First-principles data

Co3Al2B2 in P2/m, (10-1) surface; DFT (r2SCAN); work function 4.4 eV
Ni9SnSb2 in P4/mmm; DFT (r2SCAN); absorption of a small sphere in water (400 to 700 nm) 21 μm²/μm³; absorption of a small sphere in water (700 to 1350 nm) 3.0 μm²/μm³
Na2MnI2Br2 in Cmmm; r2SCAN+U+rVV10; electrons per atom (filled shells, Mn 3d) 5.2; band centre from the valence band top (filled shells, Mn 3d) -3.83 eV; electrons per atom (filled shells, I 5p) 5.6; band centre from the valence band top (filled shells, I 5p) -1.79 eV; electrons per atom (filled shells, Br 4p) 5.7; band centre from the valence band top (filled shells, Br 4p) -2.41 eV
Pt11Ga5 in P2/m; DFT (r2SCAN); volume 15 Å³/atom